DFT results

TiNbTe₄ (titanium niobium telluride) in P2/c, No. 13 was studied in r2SCAN+rVV10, where its unit cell volume equals 330.6 Å³ and its number of atoms in the cell equals 12. AgS₂ (silver sulfide) in Pa3̄, No. 205 was studied in r2SCAN meta-GGA, where its volume of the unit cell (Z = 4) equals 238.1 Å³.